DFT results

Within DFT-r2SCAN, Hf2SnO2 in I4/mmm is found to have a formation energy from the elements of -2.29 eV per atom.
SrCaPt2Ga in Imm2 was studied in DFT-PBEsol, where its formation energy from the elements equals -0.86 eV per atom.
Sc6Mg3O in R-3m was studied in DFT-r2SCAN, where its formation energy from the elements equals -0.60 eV per atom.
Within DFT-r2SCAN, Gd2AuAl6Si4 in R-3m is found to have a formation energy from the elements of -0.43 eV per atom.
Within DFT-r2SCAN, Li3PaZr2Se6 in C2/m is found to have a formation energy from the elements of -1.53 eV per atom.
Within DFT-PBEsol, C15 PrPt2 is found to have a formation energy from the elements of -1.03 eV per atom.
Within MS1, SnGe4Si in I-4m2 (remark: doubtful: it includes the strain energy of another functional's geometry) is found to have a formation energy from the elements of 0.07 eV per atom.
Within DFT-r2SCAN, Rb3PO4·7H2O in P2_1 is found to have a formation energy from the elements of -1.43 eV per atom.
Within r2SCAN-L, CdGa2Te2Se2 in C2 (remark: doubtful: it includes the strain energy of another functional's geometry) is found to have a formation energy from the elements of -0.57 eV per atom.
Cu3VSe4 in I-42m was studied in DFT-r2SCAN, where its formation energy from the elements equals -0.44 eV per atom.
Within DFT-r2SCAN, BaSrAgAu in Amm2 is found to have a formation energy from the elements of -0.53 eV per atom.
Within DFT-r2SCAN, V5Ru6Pd in Immm is found to have a formation energy from the elements of -0.25 eV per atom.
Within r2SCAN+rVV10, cristobalite-like BPO4 is found to have a formation energy from the elements of -2.52 eV per atom.
Within DFT-r2SCAN, Y3Ge7 in Cmmm is found to have a formation energy from the elements of -0.53 eV per atom.
Within DFT-r2SCAN, Ti4C3S in P6_3/mmc is found to have a formation energy from the elements of -1.19 eV per atom.
Within DFT-r2SCAN, ordered MnS0.75Se0.25 in P3m1 (remark: doubtful: it includes the strain energy of another functional's geometry) is found to have a formation energy from the elements of -0.99 eV per atom.